DFT-r2SCAN predicts that YSc$_2$RhGa$_3$Ge$_2$ (Amm2, orthorhombic) has a bulk modulus of 106 GPa. DFT-r2SCAN predicts that low-pressure Mg$_3$BN$_3$ has a bulk modulus of 111 GPa. DFT-r2SCAN predicts that Zn$_7$V$_3$O$_{12}$(SO$_4$)(OH)$_3$ (P6$_3$mc, hexagonal) has a bulk modulus of 102 GPa. PET-OMat-S (machine-learned potential) gives ErPdAs (F-43m) a bulk modulus of 98 GPa. DFT-r2SCAN gives LaPtSbO$_6$ (P312, trigonal) a bulk modulus of 150 GPa. DFT-r2SCAN predicts that TiTa$_3$ (Fm$\bar{3}$m, cubic) has a bulk modulus of 177 GPa. DFT-r2SCAN predicts that Mn$_3$Ni (P6$_3$/mmc, hexagonal) has a bulk modulus of 114 GPa. r²SCAN+U gives CoGaRhO$_4$ (P4$_1$22, tetragonal) a bulk modulus of 198 GPa.